formula; space group; functional; result
ZrNiCu; P-62m; WC; "volume of the unit cell 131.0 Å³; number of formula units Z 3"
Sb; Pm-3m; DFT (PBE); "volume of the unit cell 30.06 Å³; number of atoms in the cell 1"
CdSnAs2; P-4m2, #115; MACE-MPA-0 (machine-learned potential); volume of the unit cell (Z = 1) 118.3 Å³
HfSSe; P2/m, #10; rev-vdW-DF2; "volume of the unit cell 140.8 Å³; number of atoms in the cell 6; volume per atom 23.47 Å³"
KNaY4Cu2S8; Amm2, #38; r2SCAN+D3(BJ)-ATM; "volume of the unit cell 699.3 Å³; number of formula units Z 2"
Sr2Ni3ZnGe4; P-4m2, #115; DFT (r2SCAN); "volume of the unit cell 177.7 Å³; number of formula units Z 1"
NaSrTiNbO6; F-43m, #216; hybrid DFT (HSE06); "volume of the unit cell 479.5 Å³; number of atoms in the cell 40; volume per atom 11.99 Å³"
KLiPdCl6; P312, #149; DFT (LDA); "volume of the unit cell 215.9 Å³; number of formula units Z 1"